DFT results

Sr(H2PO4)2 (P1)
functional: r2SCAN+rVV10
d$_{NN}$(H–O): 0.98 Å
d$_{NN}$(P–O): 1.50 Å
d$_{NN}$(Sr–O): 2.49 Å

monoclinic TlYP$_{2}$S$_{6}$ (P2$_{1}$)
functional: r2SCAN meta-GGA
d$_{NN}$(P–S): 1.98 Å
d$_{NN}$(Y–S): 2.84 Å
d$_{NN}$(Tl–S): 3.17 Å

orthorhombic Nb$_{12}$RhPt$_{3}$ (Pmmm)
functional: r2SCAN meta-GGA
closest Nb–Nb contact distance: 2.57 Å
d$_{NN}$(Nb–Rh): 2.87 Å
d$_{NN}$(Nb–Pt): 2.88 Å

orthorhombic Sr$_{2}$CaPt (Pnma)
functional: r2SCAN meta-GGA
d$_{NN}$(Ca–Pt): 2.87 Å
d$_{NN}$(Sr–Pt): 3.14 Å

triclinic RbAg$_{2}$IBr$_{6}$ (P1)
functional: r2SCAN+rVV10
d$_{NN}$(Ag–Br): 2.61 Å
d$_{NN}$(I–Br): 2.63 Å
d$_{NN}$(Rb–Br): 3.35 Å

orthorhombic BaZnGa$_{2}$Si (Imm2)
functional: r2SCAN meta-GGA
d$_{NN}$(Ga–Si): 2.53 Å
d$_{NN}$(Zn–Si): 2.63 Å
d$_{NN}$(Ba–Ga): 3.45 Å

monoclinic Nb$_{2}$IrS$_{6}$ (C2/m)
functional: r2SCAN+rVV10
d$_{NN}$(Ir–S): 2.32 Å
d$_{NN}$(Nb–S): 2.47 Å

monoclinic Cs$_{2}$RbBi$_{2}$ (C2/c)
functional: r2SCAN+rVV10
closest Bi–Bi contact distance: 2.96 Å
d$_{NN}$(Cs–Bi): 3.80 Å
d$_{NN}$(Cs–Rb): 4.00 Å

tetragonal Fe$_{2}$IrAl$_{3}$ (P4/mmm)
functional: r2SCAN meta-GGA
d$_{NN}$(Fe–Al): 2.55 Å
d$_{NN}$(Ir–Al): 2.58 Å

orthorhombic BaPd$_{5}$Ge$_{2}$ (Immm)
functional: r2SCAN meta-GGA
d$_{NN}$(Pd–Ge): 2.43 Å
d$_{NN}$(Ba–Ge): 3.37 Å

monoclinic AgCd(SO$_{4}$)$_{2}$ (C2/m)
functional: r2SCAN meta-GGA
d$_{NN}$(S–O): 1.46 Å
d$_{NN}$(Ag–O): 2.11 Å
d$_{NN}$(Cd–O): 2.24 Å

LaPd4Au (Cmmm)
functional: r2SCAN meta-GGA
closest Pd–Pd contact distance: 2.68 Å
d$_{NN}$(Pd–Au): 2.70 Å
d$_{NN}$(La–Pd): 3.07 Å

cubic In$_{3}$GaP$_{4}$ (P$\bar{4}$3m)
functional: r2SCAN meta-GGA
d$_{NN}$(Ga–P): 2.40 Å
d$_{NN}$(In–P): 2.55 Å

hexagonal InTa$_{7}$O$_{19}$ (P$\bar{6}$c2)
functional: r2SCAN meta-GGA
d$_{NN}$(Ta–O): 1.91 Å
d$_{NN}$(In–O): 2.32 Å

orthorhombic GaSeCl (Pmn2$_{1}$)
functional: r2SCAN+rVV10
d$_{NN}$(Ga–Cl): 2.15 Å
d$_{NN}$(Ga–Se): 2.42 Å

monoclinic K$_{3}$Na$_{2}$GaBr$_{6}$ (C2/m)
functional: r2SCAN+rVV10
d$_{NN}$(Na–Br): 2.99 Å
d$_{NN}$(Ga–Br): 3.10 Å
d$_{NN}$(K–Br): 3.19 Å